Computed values

Y₆RuS₄ [Cmcm] | r2SCAN | ε″ (interband, 3 eV) 6.1 | ε″ (interband, 5 eV) 5.6
YPt₂Zn [Pnma] | r2SCAN | ε″ (interband, 0.5 eV) 72 | ε″ (interband, 0.75 eV) 36 | ε″ (interband, 1 eV) 25 | ε″ (interband, 1.25 eV) 21 | ε″ (interband, 1.5 eV) 19 | ε″ (interband, 2 eV) 21
Zr₄AlPN₂ [P-6m2] | r2SCAN | ε″ (interband, 3 eV) 14 | ε″ (interband, 5 eV) 7.0
BaPtAl [P4/nmm] | r2SCAN+rVV10 | ε″ (interband, 0.5 eV) 33 | ε″ (interband, 0.75 eV) 28 | ε″ (interband, 1 eV) 21 | ε″ (interband, 1.25 eV) 19 | ε″ (interband, 1.5 eV) 18 | ε″ (interband, 2 eV) 16
Sc₂AgIn [Fm-3m] | r2SCAN | ε″ (interband, 0.5 eV) 79 | ε″ (interband, 0.75 eV) 22 | ε″ (interband, 1 eV) 20 | ε″ (interband, 1.25 eV) 19 | ε″ (interband, 1.5 eV) 17 | ε″ (interband, 2 eV) 15
YPd₉Bi₂ [P4/mmm] | r2SCAN | ε″ (interband, 3 eV) 14 | ε″ (interband, 5 eV) 7.8
Mg8Zn2Sn [C2/m] | r2SCAN | ε″ (interband, 3 eV) 7.7 | ε″ (interband, 5 eV) 1.4
Ti₂GaAl₅ [Pbam] | r2SCAN | ε″ (interband, 0.5 eV) 65 | ε″ (interband, 0.75 eV) 31 | ε″ (interband, 1 eV) 22 | ε″ (interband, 1.25 eV) 15 | ε″ (interband, 1.5 eV) 12 | ε″ (interband, 2 eV) 15
Ca2Rh4GeAs3 [P-4m2] | r2SCAN | ε″ (interband, 0.5 eV) 61 | ε″ (interband, 0.75 eV) 57 | ε″ (interband, 1 eV) 37 | ε″ (interband, 1.25 eV) 30 | ε″ (interband, 1.5 eV) 21 | ε″ (interband, 2 eV) 11
SrAu2BiSb [P21/m] | r2SCAN+rVV10 | ε″ (interband, 0.5 eV) 30 | ε″ (interband, 0.75 eV) 25 | ε″ (interband, 1 eV) 17 | ε″ (interband, 1.25 eV) 14 | ε″ (interband, 1.5 eV) 17 | ε″ (interband, 2 eV) 18
Ag₂Au₈Al₃ [Cmmm] | r2SCAN | ε″ (interband, 3 eV) 6.8 | ε″ (interband, 5 eV) 4.0
CoNi [P-3m1] | r2SCAN | ε″ (interband, 0.5 eV) 39 | ε″ (interband, 0.75 eV) 27 | ε″ (interband, 1 eV) 29 | ε″ (interband, 1.25 eV) 40 | ε″ (interband, 1.5 eV) 38 | ε″ (interband, 2 eV) 29
Ca₂Pd₃Bi₂ [C2/m] | r2SCAN | ε″ (interband, 3 eV) 9.4 | ε″ (interband, 5 eV) 5.5
La₂NiPd₃Ga₄ [P-4m2] | r2SCAN | ε″ (interband, 0.5 eV) 91 | ε″ (interband, 0.75 eV) 56 | ε″ (interband, 1 eV) 37 | ε″ (interband, 1.25 eV) 26 | ε″ (interband, 1.5 eV) 18 | ε″ (interband, 2 eV) 13
La₈Al₂Sn [Immm] | r2SCAN | ε″ (interband, 3 eV) 11 | ε″ (interband, 5 eV) 5.7
Ba₂Mg₅In₃ [P-4m2] | r2SCAN | ε″ (interband, 3 eV) 11 | ε″ (interband, 5 eV) 2.6
Pd8SbSe2 [C2/m] | r2SCAN | ε″ (interband, 0.5 eV) 87 | ε″ (interband, 0.75 eV) 61 | ε″ (interband, 1 eV) 55 | ε″ (interband, 1.25 eV) 39 | ε″ (interband, 1.5 eV) 27 | ε″ (interband, 2 eV) 15
LaSi₅ [C2/m] | r2SCAN | ε″ (interband, 3 eV) 20 | ε″ (interband, 5 eV) 11
Ba2Ni3As4 [Fmmm] | r2SCAN | ε″ (interband, 0.5 eV) 4.2 | ε″ (interband, 0.75 eV) 2.2 | ε″ (interband, 1 eV) 2.4 | ε″ (interband, 1.25 eV) 3.9 | ε″ (interband, 1.5 eV) 8.7 | ε″ (interband, 2 eV) 13
ScCoNi2Ga4 [R-3m] | r2SCAN | ε″ (interband, 3 eV) 12 | ε″ (interband, 5 eV) 9.2
MnCuZnGa [F-43m] | r2SCAN | ε″ (interband, 0.5 eV) 28 | ε″ (interband, 0.75 eV) 17 | ε″ (interband, 1 eV) 12 | ε″ (interband, 1.25 eV) 10 | ε″ (interband, 1.5 eV) 11 | ε″ (interband, 2 eV) 14
ZrCo₂Zn [P4/mmm] | r2SCAN | ε″ (interband, 3 eV) 20 | ε″ (interband, 5 eV) 9.8
Rh₃PdSn₂ [Cmmm] | r2SCAN | ε″ (interband, 0.5 eV) 49 | ε″ (interband, 0.75 eV) 50 | ε″ (interband, 1 eV) 34 | ε″ (interband, 1.25 eV) 26 | ε″ (interband, 1.5 eV) 29 | ε″ (interband, 2 eV) 22
BaLaZn₄ [P6/mmm] | r2SCAN | ε″ (interband, 0.5 eV) 63 | ε″ (interband, 0.75 eV) 39 | ε″ (interband, 1 eV) 28 | ε″ (interband, 1.25 eV) 21 | ε″ (interband, 1.5 eV) 22 | ε″ (interband, 2 eV) 16
ZrPdSi [Pnma] | r2SCAN | ε″ (interband, 0.5 eV) 27 | ε″ (interband, 0.75 eV) 29 | ε″ (interband, 1 eV) 33 | ε″ (interband, 1.25 eV) 37 | ε″ (interband, 1.5 eV) 30 | ε″ (interband, 2 eV) 23
Sr₂AgGe₃ [Fmmm] | r2SCAN | ε″ (interband, 0.5 eV) 12 | ε″ (interband, 0.75 eV) 16 | ε″ (interband, 1 eV) 17 | ε″ (interband, 1.25 eV) 16 | ε″ (interband, 1.5 eV) 11 | ε″ (interband, 2 eV) 16
NbCo₇ [Fm-3m] | r2SCAN | ε″ (interband, 0.5 eV) 66 | ε″ (interband, 0.75 eV) 60 | ε″ (interband, 1 eV) 51 | ε″ (interband, 1.25 eV) 59 | ε″ (interband, 1.5 eV) 46 | ε″ (interband, 2 eV) 33
BaAu₄Al₈Ge [P4mm] | r2SCAN | ε″ (interband, 0.5 eV) 76 | ε″ (interband, 0.75 eV) 58 | ε″ (interband, 1 eV) 35 | ε″ (interband, 1.25 eV) 20 | ε″ (interband, 1.5 eV) 14 | ε″ (interband, 2 eV) 9.4
MgIr₂Ge [P4/mmm] | r2SCAN | ε″ (interband, 0.5 eV) 57 | ε″ (interband, 0.75 eV) 33 | ε″ (interband, 1 eV) 26 | ε″ (interband, 1.25 eV) 18 | ε″ (interband, 1.5 eV) 17 | ε″ (interband, 2 eV) 17
PtCu₂ [I4₁/amd] | r2SCAN | ε″ (interband, 0.5 eV) 54 | ε″ (interband, 0.75 eV) 59 | ε″ (interband, 1 eV) 58 | ε″ (interband, 1.25 eV) 39 | ε″ (interband, 1.5 eV) 31 | ε″ (interband, 2 eV) 19
Cu6AuSi2 [C2/m] | r2SCAN | ε″ (interband, 3 eV) 15 | ε″ (interband, 5 eV) 6.5
LaRh₂As₂ [I4/mmm] | r2SCAN | ε″ (interband, 3 eV) 9.0 | ε″ (interband, 5 eV) 8.3